Computed values

Within PBE, RuNi<sub>2</sub>AgAl<sub>4</sub> [#166] is found to have a unit cell volume (hexagonal axes, Z = 3) of 325.2 Å³. 4Hb-tantalum disulfide [#194] was studied in rVV10, where its unit cell volume (Z = 4) equals 237.0 Å³ and its volume per atom equals 19.75 Å³. Within PBEsol, CuMn<sub>2</sub>BiSe<sub>4</sub> [#8] is found to have a unit cell volume of 382.2 Å³ and a number of atoms in the cell of 16. orthorhombic lanthanum titanium trioxide was studied in r2SCAN, where its unit cell volume (Z = 4) equals 248.8 Å³ and its volume per atom equals 12.44 Å³.